Calculated properties

DFT (r2SCAN) predicts that Y3CuSe2 (C2/m) has an elastic stiffness C11 of 120 GPa, an elastic stiffness C12 of 45.1 GPa, an elastic stiffness C13 of 53.2 GPa, an elastic stiffness C22 of 118 GPa, an elastic stiffness C23 of 56.1 GPa and an elastic stiffness C33 of 109 GPa.
r2SCAN+rVV10 predicts that BaPdS₂ (Cmcm) has an elastic stiffness C44 of 15.1 GPa, an elastic stiffness C55 of 12.2 GPa and an elastic stiffness C66 of 31.7 GPa.
DFT (r2SCAN) gives TbCo₂Ge₂ (I4/mmm) an elastic stiffness C11 of 213 GPa, an elastic stiffness C12 of 59.5 GPa, an elastic stiffness C13 of 90.7 GPa, an elastic stiffness C33 of 208 GPa, an elastic stiffness C44 of 82.2 GPa and an elastic stiffness C66 of 78.9 GPa.
DFT (r2SCAN) predicts that Nb3AsSe3 (P63/m) has an elastic stiffness C11 of 133 GPa, an elastic stiffness C12 of 41.0 GPa, an elastic stiffness C13 of 68.7 GPa, an elastic stiffness C33 of 147 GPa and an elastic stiffness C44 of 66.1 GPa.
r2SCAN+rVV10 predicts that In(IO₃)₂(OH)·H₂O (P1̄) has an elastic stiffness C45 of 4.9 GPa, an elastic stiffness C46 of -2.6 GPa and an elastic stiffness C56 of -4.2 GPa.
DFT (r2SCAN) gives LaIrGeO (P4/nmm) an elastic stiffness C11 of 197 GPa, an elastic stiffness C12 of 89.2 GPa, an elastic stiffness C13 of 72.1 GPa, an elastic stiffness C33 of 104 GPa, an elastic stiffness C44 of 43.2 GPa and an elastic stiffness C66 of 87.5 GPa.
DFT (r2SCAN) gives MgPd5Cu2 (I4/mmm) an elastic stiffness C11 of 218 GPa, an elastic stiffness C12 of 106 GPa, an elastic stiffness C13 of 152 GPa, an elastic stiffness C33 of 177 GPa, an elastic stiffness C44 of 89.5 GPa and an elastic stiffness C66 of 48.0 GPa.
r2SCAN+rVV10 gives Cu₂HgSiTe₂Se₂ (C2) an elastic stiffness C11 of 94.9 GPa, an elastic stiffness C12 of 52.3 GPa, an elastic stiffness C13 of 40.8 GPa, an elastic stiffness C22 of 84.5 GPa, an elastic stiffness C23 of 52.7 GPa and an elastic stiffness C33 of 91.8 GPa.
r2SCAN+rVV10 predicts that Y₂AlTe (Cmcm) has an elastic stiffness C44 of 31.4 GPa, an elastic stiffness C55 of 76.3 GPa and an elastic stiffness C66 of 34.7 GPa.
DFT (r2SCAN) gives ZnSeO₃ (Pnma) an elastic stiffness C11 of 169 GPa, an elastic stiffness C12 of 63.8 GPa, an elastic stiffness C13 of 66.9 GPa, an elastic stiffness C22 of 141 GPa, an elastic stiffness C23 of 66.8 GPa and an elastic stiffness C33 of 147 GPa.
DFT (r2SCAN) predicts that Sc₄PSe₃ (Cmmm) has an elastic stiffness C44 of 40.9 GPa, an elastic stiffness C55 of 85.4 GPa and an elastic stiffness C66 of 41.6 GPa.
r2SCAN+rVV10 gives AgSbSe (Pnma) an elastic stiffness C44 of 13.6 GPa, an elastic stiffness C55 of 18.7 GPa and an elastic stiffness C66 of 1.6 GPa.
DFT (r2SCAN) predicts that YTa3O9 (P1) has an elastic stiffness C24 of 7.0 GPa, an elastic stiffness C25 of -4.0 GPa, an elastic stiffness C26 of -15.5 GPa, an elastic stiffness C34 of 14.7 GPa, an elastic stiffness C35 of -9.9 GPa and an elastic stiffness C36 of 14.1 GPa.
r2SCAN+U gives Ca₂ZnFeSi₄O₁₂ (C2) an elastic stiffness C11 of 210 GPa, an elastic stiffness C12 of 84.2 GPa, an elastic stiffness C13 of 68.7 GPa, an elastic stiffness C22 of 173 GPa, an elastic stiffness C23 of 73.5 GPa and an elastic stiffness C33 of 267 GPa.
DFT (r2SCAN) gives BaAg(SeO₄)₂ (P1̄) an elastic stiffness C44 of 21.9 GPa, an elastic stiffness C55 of 32.0 GPa, an elastic stiffness C66 of 24.3 GPa, an elastic stiffness C14 of -14.1 GPa, an elastic stiffness C15 of -2.0 GPa and an elastic stiffness C16 of 5.7 GPa.
r2SCAN+rVV10 predicts that Tb3SiBr3 (I4132) has an elastic stiffness C11 of 112 GPa, an elastic stiffness C12 of 10.3 GPa and an elastic stiffness C44 of 18.9 GPa.
r2SCAN+U gives Na₃Cr(PO₄)₂ (C2/m) an elastic stiffness C46 of 20.1 GPa.
DFT (r2SCAN) predicts that Nd₂MgSnO₆ (P2₁/c) has an elastic stiffness C46 of 3.6 GPa.
DFT (r2SCAN) gives UN (R-3m) an elastic stiffness C11 of 315 GPa, an elastic stiffness C12 of 119 GPa, an elastic stiffness C13 of 142 GPa, an elastic stiffness C33 of 262 GPa, an elastic stiffness C44 of 107 GPa and an elastic stiffness C14 of -22.0 GPa.
DFT (r2SCAN) predicts that Pd₈Al₂₁ (I4₁/a) has an elastic stiffness C16 of 3.5 GPa.
DFT (r2SCAN) gives Pd3Bi2 (Ibam) (remark: elastically unstable) an elastic stiffness C44 of 10.6 GPa, an elastic stiffness C55 of -1.2 GPa and an elastic stiffness C66 of 36.2 GPa.
DFT (r2SCAN) predicts that ordered Ta₀.₁Nb₀.₉ (P4/mmm) has an elastic stiffness C11 of 251 GPa, an elastic stiffness C12 of 142 GPa, an elastic stiffness C13 of 139 GPa, an elastic stiffness C33 of 253 GPa, an elastic stiffness C44 of 12.9 GPa and an elastic stiffness C66 of 17.8 GPa.
r2SCAN+rVV10 gives TiNb₂Te₆ (C2/m) an elastic stiffness C44 of 28.2 GPa, an elastic stiffness C55 of 16.5 GPa, an elastic stiffness C66 of 26.2 GPa, an elastic stiffness C15 of 5.4 GPa, an elastic stiffness C25 of 4.9 GPa and an elastic stiffness C35 of 13.4 GPa.
r2SCAN+rVV10 gives C₂₂H₂₀Ag₂F₆N₄O₆S₂ (P1̄) an elastic stiffness C24 of -6.3 GPa, an elastic stiffness C25 of 3.3 GPa, an elastic stiffness C26 of -4.7 GPa, an elastic stiffness C34 of -4.2 GPa, an elastic stiffness C35 of 3.1 GPa and an elastic stiffness C36 of -3.1 GPa.
r2SCAN+rVV10 predicts that C14H14S2 (P21) has an elastic stiffness C46 of 1.9 GPa.
DFT (r2SCAN) predicts that Y₂AgC (R3̄m) has an elastic stiffness C11 of 144 GPa, an elastic stiffness C12 of 44.2 GPa, an elastic stiffness C13 of 51.4 GPa, an elastic stiffness C33 of 97.2 GPa, an elastic stiffness C44 of 34.3 GPa and an elastic stiffness C14 of 11.8 GPa.
r2SCAN+rVV10 predicts that Cu2ScTe3 (C2/m) has an elastic stiffness C11 of 76.7 GPa, an elastic stiffness C12 of 29.3 GPa, an elastic stiffness C13 of 33.1 GPa, an elastic stiffness C22 of 69.9 GPa, an elastic stiffness C23 of 30.7 GPa and an elastic stiffness C33 of 72.3 GPa.
DFT (r2SCAN) gives NiCu₄Zn₅ (P4/mmm) an elastic stiffness C11 of 156 GPa, an elastic stiffness C12 of 128 GPa, an elastic stiffness C13 of 140 GPa, an elastic stiffness C33 of 140 GPa, an elastic stiffness C44 of 105 GPa and an elastic stiffness C66 of 89.6 GPa.
r2SCAN+U predicts that Cr₂O(PO₄)₂ (Pnma) has an elastic stiffness C11 of 229 GPa, an elastic stiffness C12 of 71.0 GPa, an elastic stiffness C13 of 54.0 GPa, an elastic stiffness C22 of 262 GPa, an elastic stiffness C23 of 27.0 GPa and an elastic stiffness C33 of 99.9 GPa.
DFT (r2SCAN) predicts that CaMg₉Pd₃ (C2/m) has an elastic stiffness C11 of 120 GPa, an elastic stiffness C12 of 28.9 GPa, an elastic stiffness C13 of 31.5 GPa, an elastic stiffness C22 of 79.2 GPa, an elastic stiffness C23 of 53.3 GPa and an elastic stiffness C33 of 91.9 GPa.
DFT (r2SCAN) predicts that Ta₂S₃ (P2₁/m) has an elastic stiffness C11 of 153 GPa, an elastic stiffness C12 of 57.5 GPa, an elastic stiffness C13 of 71.5 GPa, an elastic stiffness C22 of 155 GPa, an elastic stiffness C23 of 67.0 GPa and an elastic stiffness C33 of 174 GPa.
DFT (r2SCAN) gives Sb₂O(SO₄)(TeO₃) (P1̄) an elastic stiffness C44 of 24.7 GPa, an elastic stiffness C55 of 14.4 GPa, an elastic stiffness C66 of 31.8 GPa, an elastic stiffness C14 of 6.0 GPa, an elastic stiffness C15 of -5.1 GPa and an elastic stiffness C16 of 2.4 GPa.